Computed values

## LiFeAl2 (space group P4/mmm)
linear response in LDA results
largest Stoner factor: 0.87